DFT results

Formula & Symmetry & System & Functional & Remark & Conduction-band effective mass [m_e] \\
\hline
Bi$_{2}$Sn$_{2}$Te$_{5}$ & P$\bar{3}$m1 & - & LDA & - & 0.13 \\
Sc4Se3O4 & Amm2 & - & PBEsol & doubtful: the gap is so narrow that the bands may be inverted & 0.10 \\
SrTlSeBr & R3m & - & r2SCAN+rVV10 & - & 0.43 \\
AlYTe$_{3}$ & Ama2 & - & r2SCAN+rVV10 & - & 0.50 \\
NiPSe$_{3}$ & R$\bar{3}$ & - & r2SCAN+rVV10 & - & 1.90 \\
Er$_{2}$PmRb$_{3}$S$_{6}$ & C2/m & - & r2SCAN+rVV10 & - & 0.54 \\
Pb$_{6}$SSe$_{4}$Te & P3m1 & - & PBEsol & doubtful: the gap is so narrow that the bands may be inverted & 0.11 \\
ZrBa$_{2}$Li$_{2}$S$_{5}$ & C2/m & - & TASK & - & 0.68 \\
CoKCs$_{2}$H$_{6}$ & Fm$\bar{3}$m & - & r2SCAN & - & 1.09 \\
MoTl$_{3}$Li$_{2}$F$_{9}$ & P$\bar{3}$m1 & - & r2SCAN+U & - & 22.00 \\
C$_{13}$H$_{12}$Cl$_{2}$N$_{2}$OZn & P$\bar{1}$ & P = 2 GPa & PBEsol+D3(BJ) & - & 4.91 \\
BeHg$_{2}$CdTe$_{4}$ & I$\bar{4}$ & - & r2SCAN & - & 0.07 \\
K$_{4}$Mg$_{4}$As$_{2}$BiSb & I4mm & - & r2SCAN+SOC & - & 0.17 \\
Ag$_{2}$SrTe$_{2}$ & Pnma & - & r2SCAN+rVV10 & - & 0.34 \\
CrSn2F11 & Iba2 & - & r2SCAN+U & - & 4.20 \\
InLa$_{3}$S$_{6}$ & R3 & - & SCAN+rVV10 & - & 0.97 \\